Calculated properties

DFT (r2SCAN) predicts that a (100) slab of CaReSiO$_5$ (space group C2/c) has a surface energy γ of 1.18 J m-2. r2SCAN+rVV10 gives a (001) slab of Ba$_3$O (space group Cmme) (top layer Ba, then 2 Ba) a surface energy γ of 0.27 J m-2. r2SCAN+U gives the (201) surface of Ca4MnO5 (space group C2/m) a surface energy γ of 0.99 J m-2. DFT (r2SCAN) gives the (201) surface of CaPbF4 (space group P4/mmm) a surface energy γ of 0.41 J m-2. DFT (r2SCAN) predicts that the (112) surface of beta-SrSi2 (space group I41/amd) (ending in Si over Sr) has a surface energy γ of 0.62 J m-2. DFT (r2SCAN) gives the (10-10) surface of Ti5Si (space group R32) (8.6 Å film) a surface energy γ of 2.17 J m-2. DFT (r2SCAN) predicts that a (0001) slab of Sc$_3$N$_2$ (space group P$\bar{3}$m1) (top layer Sc, then N) has a surface energy γ of 1.60 J m-2. r2SCAN+rVV10 predicts that a (11$\bar{2}$1) slab of Ni$_6$P$_2$S (space group P$\bar{6}$2m) (spin polarization neglected) has a surface energy γ of 0.89 J m-2. r2SCAN+rVV10 predicts that a (0001) slab of BiSbTe$_3$ (space group R$\bar{3}$m) has a surface energy γ of 0.16 J m-2. DFT (PBEsol) predicts that the (10-14) surface of V2Mn2C3 (space group R-3m) has a surface energy γ of 2.21 J m-2. DFT (r2SCAN) gives a (10$\bar{1}$) slab of La$_2$Al$_2$Ge$_3$ (space group C2/m) (top layer Ge, then Al) a surface energy γ of 0.73 J m-2. vdW-DF2 predicts that a (100) slab of RuIn$_3$ (space group P4$_2$/mnm) (film thickness 10.5 Å) (remark: doubtful: it includes the strain energy of another functional's geometry) has a surface energy γ of 0.95 J m-2. r2SCAN+rVV10 predicts that a (101) slab of F (space group Cmce) has a surface energy γ of 0.11 J m-2. DFT (r2SCAN) gives a (130) slab of Zr$_3$AlO (space group Cmcm) a surface energy γ of 1.63 J m-2. DFT (r2SCAN) gives a (11$\bar{3}$) slab of (NH$_4$)$_3$Zn$_5$In$_2$F$_{15}$ (space group C2) a surface energy γ of 0.41 J m-2. DFT (r2SCAN) gives a (331) slab of Pd$_2$HfIn (space group Fm$\bar{3}$m) a surface energy γ of 1.59 J m-2. MACE-MPA-0 (machine-learned potential) predicts that a (100) slab of SnS (space group P4/nmm) (film thickness 10.4 Å) has a surface energy γ of 0.24 J m-2. hybrid DFT (HSE06) predicts that a (11$\bar{2}$0) slab of Ti$_2$RhNiSb$_2$ (space group R3m) (film thickness 4.2 Å) (remark: doubtful: it includes the strain energy of another functional's geometry) has a surface energy γ of 1.38 J m-2. DFT (r2SCAN) predicts that the (01-15) surface plane of CrAuS2 (space group R-3m, no. 166) (half a layer of Au termination above S) has a surface energy γ of 0.78 J m-2. DFT (r2SCAN) predicts that the (11-20) surface of Al4SiC4 (space group P63mc) (ending in Al4SiC4 over Al4SiC4) has a surface energy γ of 1.97 J m-2. SOGGA predicts that a (010) slab of Zn$_5$SSe$_2$Te$_2$ (space group Cm) (film thickness 6.1 Å) (remark: doubtful: it includes the strain energy of another functional's geometry) has a surface energy γ of 0.39 J m-2. r2SCAN+rVV10 gives a (103) slab of In$_3$Sb$_2$Te (space group Immm) a surface energy γ of 0.44 J m-2. DFT (r2SCAN) gives a (10$\bar{1}$4) slab of NaY$_2$F$_7$ (space group R$\bar{3}$m) a surface energy γ of 0.54 J m-2. DFT (r2SCAN) gives a (001) slab of SrPd$_2$Si$_2$ (space group I4/mmm) (top layer a half-occupied layer of Sr, then Si) a surface energy γ of 1.14 J m-2.